At the r2SCAN+rVV10 level, rhombohedral Mg2Zn3S3Te2 (R3m) shows a unit cell volume (hexagonal axes) of 723.7 Å³ and a number of atoms in the cell of 30.
According to DFT (PBEsol), orthorhombic In2GaSb2P (Imm2) has a unit cell volume (Z = 2) of 352.1 Å³ and a volume per atom of 29.35 Å³.
According to DFT (PBE), hexagonal Ca3MnAl2Si3 (P63/mmc) has a unit cell volume of 400.3 Å³ and a number of formula units Z of 2.
At the DFT-LDA level, tetragonal MgZnO2 (P4/mmm) shows a unit cell volume of 37.59 Å³ and a number of formula units Z of 1.
At the HSE06 hybrid DFT level, monoclinic LaY3O6 (Cm) shows a unit cell volume (Z = 2) of 284.6 Å³.
According to HISS, triclinic PdSiGe2P2 (P1) has a unit cell volume (12 atoms) of 213.2 Å³.
At the r2SCAN meta-GGA level, AgIn5Hf2(BO3)8 (R-3) shows a unit cell volume (hexagonal axes) of 1294 Å³ and a number of atoms in the cell of 120.
According to SevenNet-0 (machine-learned potential), rhombohedral Hf2SiN4 (R3m) (remark: doubtful: it relaxed to a cell whose proportions differ from the given one's by over 8%) has a unit cell volume (hexagonal axes) of 495.9 Å³ and a number of formula units Z of 6.